Simulation summary

According to r2SCAN+rVV10, FeOCl (space group No. 164) has a unit cell volume of 95.76 Å³ and a number of formula units Z of 2.
At the r2SCAN+rVV10 level, lead mercury zinc selenide (PbHg₂Zn₂Se₅) (space group No. 119) shows a unit cell volume of 555.9 Å³ and a number of formula units Z of 2.